- rhodochrosite (manganese(II) carbonate): BEEF-vdW cell volume V (hexagonal axes, Z = 6) 324.6 Å³
- USbSe (space group P4/nmm): DFT (PBEsol) unit cell volume (Z = 2) 141.7 Å³
- SnGa4O7 (space group Pc): MACE-MPA-0+D3(BJ) (machine-learned potential) cell volume (Z = 2) 343.6 Å³
- YbCoC2 (space group Amm2): r2SCAN meta-GGA conventional cell volume (8 atoms) 93.52 Å³, volume per atom 11.69 Å³
- ZrCoAs (space group P-42m): RPBE volume of the unit cell (Z = 4) 212.6 Å³
- FeCoNi2 (space group P-3m1): DFT (PBEsol) cell volume V 42.29 Å³, number of atoms in the cell 4
- Cs7V2I5Br6 (space group C2/m): r²SCAN+U unit-cell volume (40 atoms) 1851 Å³
- WZnAl2 (space group Fmmm): r2SCAN meta-GGA volume of the conventional unit cell (Z = 4) 233.4 Å³, volume per atom 14.59 Å³